Simulation summary

compound & symmetry & functional & spread of the superconducting gap over the Fermi surface in r2SCAN [%] & coherence length without defects in r2SCAN [nm] & London penetration depth without defects in r2SCAN [nm] & product of λ and the phonons' mean square energy in r2SCAN [meV²] & logarithmic mean energy of the phonons that couple in r2SCAN [meV] \\
\hline
LiO$_3$Sc$_2$ & Cmmm & r2SCAN & 177 & 296 & 52 & 803 & 37.5 \\